First-principles data

Compound & Space group & Functional & Result \\
\hline
CoBiBa2O6 & I4/mmm & r2SCAN+U & Co spin moment magnitude (with SOC) 2.86 Bohr magnetons \\
Ta2AmRb2O7 & I4/mmm & r²SCAN & Am spin moment magnitude (with SOC) 6.09 Bohr magnetons \\
Cs2RbUF8 & I-4m2 & r2SCAN+U & U spin moment magnitude (with SOC) 0.80 Bohr magnetons; net spin magnetisation including spin-orbit coupling 0.93 μB per formula unit \\
MnPt2Zn6 & C2/m & r²SCAN & Mn spin moment magnitude (with SOC) 3.98 Bohr magnetons; Pt spin moment magnitude (with SOC) 0.15 Bohr magnetons; net spin magnetisation including spin-orbit coupling 4.41 μB per formula unit \\
Cr2YbK2CsO8 & Cm & r2SCAN+U & Yb spin moment magnitude (with SOC) 0.64 Bohr magnetons; Cr spin moment magnitude (with SOC) 0.69 Bohr magnetons; net spin magnetisation including spin-orbit coupling 1.10 μB per formula unit \\
RaLaCuO5B & P4bm & r2SCAN+U & Cu spin moment magnitude (with SOC) 0.59 Bohr magnetons \\
CsCoNp2S4 & Cmcm & r²SCAN & Co spin moment magnitude (with SOC) 1.81 Bohr magnetons; Np spin moment magnitude (with SOC) 3.46 Bohr magnetons \\
CrBiCsCl6 & C2 & r2SCAN+U+rVV10 & Cr spin moment magnitude (with SOC) 3.45 Bohr magnetons; net spin magnetisation including spin-orbit coupling 4.00 μB per formula unit \\
Pu2NaCl6 & P42/mnm & r2SCAN+rVV10 & Pu spin moment magnitude (with SOC) 4.94 Bohr magnetons; net spin magnetisation including spin-orbit coupling 10.72 μB per formula unit \\
MnTl2RbS4 & I-42m & r2SCAN+rVV10 & Mn spin moment magnitude (with SOC) 3.34 Bohr magnetons \\
CrCoI6 & C2/c & r2SCAN+U+rVV10 & Co spin moment magnitude (with SOC) 2.55 Bohr magnetons; Cr spin moment magnitude (with SOC) 3.16 Bohr magnetons; net spin magnetisation including spin-orbit coupling 5.46 μB per formula unit \\
GaVIr2 & P4/mmm & r²SCAN & V spin moment magnitude (with SOC) 0.68 Bohr magnetons \\
SrGaPuO5 & C2/c & r²SCAN & Pu spin moment magnitude (with SOC) 2.53 Bohr magnetons; net spin magnetisation including spin-orbit coupling 2.84 μB per formula unit \\
IrSnRhO6 & P42nm & r²SCAN & Ir spin moment magnitude (with SOC) 0.48 Bohr magnetons \\
PuAgKBr6 & P-31c & r2SCAN+rVV10 & Pu spin moment magnitude (with SOC) 3.83 Bohr magnetons \\
CrTlP2Se7 & C2 & r2SCAN+rVV10 & Cr spin moment magnitude (with SOC) 2.84 Bohr magnetons \\